First-principles data

BaIn2Te4 (P4/nbm) | r2SCAN+D3(BJ)-ATM | volume of the conventional unit cell (14 atoms): 528.7 Å³ | volume per atom: 37.77 Å³
Ru3Sb (P6_3/mmc) | SevenNet-0 (machine-learned potential) | unit cell volume: 125.9 Å³ | number of formula units Z: 2